Hf2Ti2CN3 (P3m1, #156) by r²SCAN+SOC => conventional cell volume (8 atoms) 86.30 Å³
NbTeF2 (P2/m) by r²SCAN+rVV10 => conventional cell volume 357.0 Å³, number of formula units Z 4
ZrPd6Bi (P4/mmm, #123) by DFT-r2SCAN => conventional cell volume 133.0 Å³, number of atoms in the cell 8
Ti5HfSb2 (P-4m2, #115) by DFT-r2SCAN => conventional cell volume 146.0 Å³, number of formula units Z 1
perovskite strontium ferrate(IV) by DFT-r2SCAN => conventional cell volume (Z = 1) 56.04 Å³
Cu2BiSbS2F4 (Amm2, #38) by vdW-DF-cx (remark: doubtful: it relaxed to a cell whose proportions differ from the given one's by over 8%) => conventional cell volume 335.8 Å³, number of atoms in the cell 20
AlSiTe3 (P-31m) by r²SCAN+rVV10 => conventional cell volume (10 atoms) 292.6 Å³
Hf4C3 (C2/c, #15) by DFT-r2SCAN => conventional cell volume (28 atoms) 399.6 Å³